{"compound": "BaZn2Ge2", "space_group": "P4/nmm", "method": "r2SCAN", "electrons per atom (filled shells, Ge 4p)": 3.8, "band centre from the Fermi level (filled shells, Ge 4p) [eV]": -2.49}
{"compound": "Mn4S8Y", "space_group": "R-3m, rhombohedral", "method": "r2SCAN", "electrons per atom (filled shells, Y 4d)": 1.7, "electrons per atom (filled shells, Mn 3d)": 5.2, "band centre from the Fermi level (filled shells, Mn 3d) [eV]": -3.74, "electrons per atom (filled shells, S 3p)": 4.7, "band centre from the Fermi level (filled shells, S 3p) [eV]": -3.55}
{"compound": "AlGe4Ni3Y2", "space_group": "P-4m2, tetragonal", "method": "r2SCAN", "electrons per atom (filled shells, Ge 4s)": 1.3, "band centre from the Fermi level (filled shells, Ge 4s) [eV]": -9.40, "electrons per atom (filled shells, Ge 4p)": 3.1, "band centre from the Fermi level (filled shells, Ge 4p) [eV]": -3.78}
{"compound": "AuInMg", "space_group": "F-43m, cubic", "method": "r2SCAN", "electrons per atom (filled shells, Au 5d)": 9.7, "band centre from the Fermi level (filled shells, Au 5d) [eV]": -5.16, "electrons per atom (filled shells, In 5s)": 1.5, "band centre from the Fermi level (filled shells, In 5s) [eV]": -5.45, "electrons per atom (filled shells, In 5p)": 2.6, "band centre from the Fermi level (filled shells, In 5p) [eV]": -2.68}
{"compound": "AcCa3O12Ti4", "space_group": "Pm, monoclinic", "method": "r²SCAN+U", "electrons per atom (filled shells, O 2p)": 5.0, "band centre from the Fermi level (filled shells, O 2p) [eV]": -5.30}
{"compound": "C13H11N3O2", "space_group": "P-1, triclinic", "method": "r²SCAN+rVV10", "electrons per atom (filled shells, C 2p)": 2.6, "band centre from the valence band top (filled shells, C 2p) [eV]": -5.34, "electrons per atom (filled shells, H 1s)": 0.7, "band centre from the valence band top (filled shells, H 1s) [eV]": -5.94, "electrons per atom (filled shells, O 2p)": 4.4, "band centre from the valence band top (filled shells, O 2p) [eV]": -4.28}
{"compound": "Ba2CuIn6Ni", "space_group": "R-3m, rhombohedral", "method": "r2SCAN", "electrons per atom (filled shells, In 5s)": 1.3, "band centre from the Fermi level (filled shells, In 5s) [eV]": -5.59, "electrons per atom (filled shells, In 5p)": 2.3, "band centre from the Fermi level (filled shells, In 5p) [eV]": -2.84}
{"compound": "BaGe4LaPt4", "space_group": "Pm, monoclinic", "method": "r2SCAN", "electrons per atom (filled shells, Pt 5d)": 9.0, "band centre from the Fermi level (filled shells, Pt 5d) [eV]": -3.69, "electrons per atom (filled shells, Ge 4s)": 1.5, "band centre from the Fermi level (filled shells, Ge 4s) [eV]": -8.89, "electrons per atom (filled shells, Ge 4p)": 2.9, "band centre from the Fermi level (filled shells, Ge 4p) [eV]": -3.56}
{"compound": "Cl6GaKU", "space_group": "P-31c, trigonal", "method": "r²SCAN+U", "electrons per atom (filled shells, K 3p)": 6.0, "band centre from the valence band top (filled shells, K 3p) [eV]": -12.72, "electrons per atom (filled shells, Ga 4s)": 2.0, "band centre from the valence band top (filled shells, Ga 4s) [eV]": -2.58, "electrons per atom (filled shells, Ga 4p)": 0.8, "electrons per atom (filled shells, U 6d)": 2.1}
{"compound": "CLa2RuZn", "space_group": "P4/mmm, tetragonal", "method": "r2SCAN", "electrons per atom (filled shells, La 5d)": 2.3, "band centre from the Fermi level (filled shells, La 5d) [eV]": -2.05, "electrons per atom (filled shells, La 4f)": 0.2, "band centre from the Fermi level (filled shells, La 4f) [eV]": -1.64, "electrons per atom (filled shells, Ru 4d)": 7.1, "band centre from the Fermi level (filled shells, Ru 4d) [eV]": -2.25}
{"compound": "C2GeMg3Ni9", "space_group": "P-3m1, trigonal", "method": "r2SCAN", "electrons per atom (filled shells, C 2p)": 3.6, "band centre from the Fermi level (filled shells, C 2p) [eV]": -5.89}
{"compound": "BO4V", "space_group": "I-4, tetragonal", "method": "r2SCAN", "electrons per atom (filled shells, V 3d)": 2.9, "band centre from the valence band top (filled shells, V 3d) [eV]": -3.42, "electrons per atom (filled shells, B 2p)": 0.9, "band centre from the valence band top (filled shells, B 2p) [eV]": -5.19, "electrons per atom (filled shells, O 2p)": 4.8, "band centre from the valence band top (filled shells, O 2p) [eV]": -2.60}
{"compound": "Au3Sb2F18", "space_group": "P21/c", "method": "r²SCAN+rVV10", "electrons per atom (filled shells, Au 5d)": 8.8, "band centre from the valence band top (filled shells, Au 5d) [eV]": -2.78, "electrons per atom (filled shells, Sb 5s)": 0.6, "band centre from the valence band top (filled shells, Sb 5s) [eV]": -8.44, "electrons per atom (filled shells, Sb 5p)": 0.8, "band centre from the valence band top (filled shells, Sb 5p) [eV]": -5.02}
{"compound": "Br6Pb5S2", "space_group": "C2/m, monoclinic", "method": "r²SCAN+rVV10", "electrons per atom (filled shells, Pb 6s)": 1.9, "band centre from the valence band top (filled shells, Pb 6s) [eV]": -6.78, "electrons per atom (filled shells, Pb 6p)": 1.5, "electrons per atom (filled shells, S 3p)": 4.6, "band centre from the valence band top (filled shells, S 3p) [eV]": -1.81, "electrons per atom (filled shells, Br 4p)": 5.4}
{"compound": "CoNpO6Pt", "space_group": "P-31c, trigonal", "method": "r²SCAN+U", "electrons per atom (filled shells, Np 5f)": 3.6, "band centre from the valence band top (filled shells, Np 5f) [eV]": -2.10, "electrons per atom (filled shells, O 2p)": 4.7, "band centre from the valence band top (filled shells, O 2p) [eV]": -3.54}
{"compound": "AmH6O16S4", "space_group": "P-1, triclinic", "method": "r²SCAN+rVV10", "electrons per atom (filled shells, Am 6d)": 0.7, "band centre from the valence band top (filled shells, Am 6d) [eV]": -8.57, "electrons per atom (filled shells, Am 5f)": 7.0, "band centre from the valence band top (filled shells, Am 5f) [eV]": -0.21, "electrons per atom (filled shells, H 1s)": 0.1, "band centre from the valence band top (filled shells, H 1s) [eV]": -9.60}
{"compound": "AgBi2O6Pt", "space_group": "R3, rhombohedral", "method": "r2SCAN", "electrons per atom (filled shells, Ag 4d)": 9.8, "band centre from the Fermi level (filled shells, Ag 4d) [eV]": -2.53, "electrons per atom (filled shells, Bi 6s)": 1.7, "band centre from the Fermi level (filled shells, Bi 6s) [eV]": -9.24, "electrons per atom (filled shells, Bi 6p)": 1.3, "band centre from the Fermi level (filled shells, Bi 6p) [eV]": -4.75}
{"compound": "Ga4Ir2Sc", "space_group": "R-3m, rhombohedral", "method": "r2SCAN", "electrons per atom (filled shells, Ga 4p)": 2.1, "band centre from the Fermi level (filled shells, Ga 4p) [eV]": -3.82}
{"compound": "TlNiPuF6", "space_group": "P-31c", "method": "r²SCAN+U", "electrons per atom (filled shells, Pu 6d)": 0.9, "band centre from the valence band top (filled shells, Pu 6d) [eV]": -5.85, "electrons per atom (filled shells, Pu 5f)": 5.2, "band centre from the valence band top (filled shells, Pu 5f) [eV]": -0.48, "electrons per atom (filled shells, F 2p)": 5.6, "band centre from the valence band top (filled shells, F 2p) [eV]": -5.25}
{"compound": "HfRh4Sc2Zn", "space_group": "R-3m, rhombohedral", "method": "r2SCAN", "electrons per atom (filled shells, Zn 3d)": 10, "band centre from the Fermi level (filled shells, Zn 3d) [eV]": -7.23}
{"compound": "Pt2Cm5O12", "space_group": "C2/m, monoclinic", "method": "r2SCAN", "electrons per atom (filled shells, Pt 5d)": 7.6, "band centre from the Fermi level (filled shells, Pt 5d) [eV]": -4.03, "electrons per atom (filled shells, Cm 6d)": 1.2, "band centre from the Fermi level (filled shells, Cm 6d) [eV]": -3.41, "electrons per atom (filled shells, Cm 5f)": 7.1, "band centre from the Fermi level (filled shells, Cm 5f) [eV]": -1.36}
{"compound": "CP3Sc8Se4", "space_group": "R-3m, rhombohedral", "method": "r2SCAN", "electrons per atom (filled shells, Sc 3d)": 1.8, "band centre from the Fermi level (filled shells, Sc 3d) [eV]": -3.29, "electrons per atom (filled shells, C 2p)": 3.6, "band centre from the Fermi level (filled shells, C 2p) [eV]": -2.54, "electrons per atom (filled shells, P 3p)": 4.1, "band centre from the Fermi level (filled shells, P 3p) [eV]": -3.49}
{"compound": "AlPtZr4", "space_group": "I422, tetragonal", "method": "r2SCAN", "electrons per atom (filled shells, Zr 4d)": 3.1, "band centre from the Fermi level (filled shells, Zr 4d) [eV]": -1.41, "electrons per atom (filled shells, Pt 5d)": 8.9, "band centre from the Fermi level (filled shells, Pt 5d) [eV]": -4.24, "electrons per atom (filled shells, Al 3p)": 2.4, "band centre from the Fermi level (filled shells, Al 3p) [eV]": -2.34}
{"compound": "N2SZnZr4", "space_group": "P-6m2, hexagonal", "method": "r2SCAN", "electrons per atom (filled shells, Zn 3d)": 9.9, "band centre from the Fermi level (filled shells, Zn 3d) [eV]": -6.95, "electrons per atom (filled shells, Zr 4d)": 2.8, "band centre from the Fermi level (filled shells, Zr 4d) [eV]": -3.06, "electrons per atom (filled shells, N 2p)": 4.1, "band centre from the Fermi level (filled shells, N 2p) [eV]": -5.40}
{"compound": "YMg3Pt2", "space_group": "C2/m", "method": "r2SCAN", "electrons per atom (filled shells, Y 4d)": 2.2, "band centre from the Fermi level (filled shells, Y 4d) [eV]": -2.73, "electrons per atom (filled shells, Pt 5d)": 9.3, "band centre from the Fermi level (filled shells, Pt 5d) [eV]": -3.46}
{"compound": "Ba2FeO5Sc", "space_group": "Cmc21, orthorhombic", "method": "r²SCAN+U", "electrons per atom (filled shells, Ba 5p)": 5.9, "band centre from the valence band top (filled shells, Ba 5p) [eV]": -10.47, "electrons per atom (filled shells, Fe 3d)": 5.8, "band centre from the valence band top (filled shells, Fe 3d) [eV]": -4.82, "electrons per atom (filled shells, Sc 3d)": 1.3, "band centre from the valence band top (filled shells, Sc 3d) [eV]": -1.80}
{"compound": "Ga2InLa", "space_group": "P4/mmm, tetragonal", "method": "r2SCAN", "electrons per atom (filled shells, La 5d)": 2.5, "band centre from the Fermi level (filled shells, La 5d) [eV]": -2.23, "electrons per atom (filled shells, La 4f)": 0.1, "band centre from the Fermi level (filled shells, La 4f) [eV]": -1.31, "electrons per atom (filled shells, In 5s)": 1.1, "band centre from the Fermi level (filled shells, In 5s) [eV]": -5.12}
{"compound": "NaTlCaO3", "space_group": "P21/m", "method": "r2SCAN", "electrons per atom (filled shells, Tl 6s)": 0.9, "band centre from the valence band top (filled shells, Tl 6s) [eV]": -5.08, "electrons per atom (filled shells, Tl 6p)": 0.8, "band centre from the valence band top (filled shells, Tl 6p) [eV]": -2.52, "electrons per atom (filled shells, O 2p)": 5.1, "band centre from the valence band top (filled shells, O 2p) [eV]": -1.41}
{"compound": "GePd5Sc6", "space_group": "P2/m, monoclinic", "method": "r2SCAN", "electrons per atom (filled shells, Ge 4p)": 3.4, "band centre from the Fermi level (filled shells, Ge 4p) [eV]": -2.80}
{"compound": "Pd15Y4Zr", "space_group": "P4/mmm, tetragonal", "method": "r2SCAN", "electrons per atom (filled shells, Y 4d)": 2.0, "band centre from the Fermi level (filled shells, Y 4d) [eV]": -2.80, "electrons per atom (filled shells, Zr 4d)": 2.7, "band centre from the Fermi level (filled shells, Zr 4d) [eV]": -3.09, "electrons per atom (filled shells, Pd 4d)": 9.3, "band centre from the Fermi level (filled shells, Pd 4d) [eV]": -2.70}
{"compound": "BaCuF7Zn", "space_group": "P21/c, monoclinic", "method": "r2SCAN", "electrons per atom (filled shells, F 2p)": 5.7, "band centre from the valence band top (filled shells, F 2p) [eV]": -2.44}
{"compound": "O12PtSr4Ti3", "space_group": "P4/m, tetragonal", "method": "r2SCAN", "electrons per atom (filled shells, Pt 5d)": 7.5, "band centre from the valence band top (filled shells, Pt 5d) [eV]": -4.18, "electrons per atom (filled shells, Ti 3d)": 2.0, "band centre from the valence band top (filled shells, Ti 3d) [eV]": -3.88, "electrons per atom (filled shells, O 2p)": 5.1, "band centre from the valence band top (filled shells, O 2p) [eV]": -2.94}